{"formula": "manganese mercury telluride Mn2HgTe3", "sg": "Imm2", "xc": "PET-OMat-S (machine-learned potential)", "remark": "not the ground state", "volume of the conventional unit cell [Å³]": 400.8, "number of atoms in the cell": 12, "volume per atom [Å³]": 33.40}
{"formula": "Sc2SbTe", "sg": "P4/mmm", "xc": "LDA", "volume of the conventional unit cell [Å³]": 94.92, "number of formula units Z": 1}
{"formula": "fluorite-type LaH2", "sg": "Fm-3m", "xc": "r2SCAN+D4", "volume of the conventional unit cell [Å³]": 179.0, "number of formula units Z": 4, "volume per atom [Å³]": 14.92}
{"formula": "barium copper neptunium sulfide Ba2CuNpS5", "sg": "Cmc21", "xc": "r2SCAN+rVV10", "volume of the conventional unit cell [Å³]": 911.2, "number of formula units Z": 4}
{"formula": "AlH2SI3", "sg": "P21", "xc": "r2SCAN+rVV10", "volume of the conventional unit cell (14 atoms) [Å³]": 415.7}
{"formula": "BiTeBr", "sg": "P3m1", "xc": "HSE06+D3", "volume of the conventional unit cell (Z = 1) [Å³]": 98.73}
{"formula": "barium palladium zinc silicide BaPdZnSi", "sg": "R3m", "xc": "PET-OMAD-S (machine-learned potential)", "volume of the conventional unit cell (hexagonal axes, Z = 3) [Å³]": 273.5, "volume per atom [Å³]": 22.79}
{"formula": "Hf5Si3N", "sg": "P63/mcm", "xc": "r²SCAN", "volume of the conventional unit cell [Å³]": 291.1, "number of formula units Z": 2}
{"formula": "Lu2O2Se", "sg": "P63/mmc", "xc": "r²SCAN", "volume of the conventional unit cell [Å³]": 162.1, "number of formula units Z": 2}
{"formula": "intermetallic RuIr2", "sg": "P-3m1", "xc": "PBE", "volume of the conventional unit cell (Z = 1) [Å³]": 42.80}
{"formula": "C15 LuIr2", "xc": "vdW-DF3-opt2", "volume of the conventional unit cell [Å³]": 416.6, "number of formula units Z": 8}
{"formula": "Zn3Se2Te", "sg": "I-4m2", "xc": "PET-OMat-S+D3(BJ) (machine-learned potential)", "volume of the conventional unit cell [Å³]": 293.6, "number of formula units Z": 2}